AgCdGaF6 in P-31c by DFT (r2SCAN) → r2SCAN band gap before spin-orbit correction 2.11 eV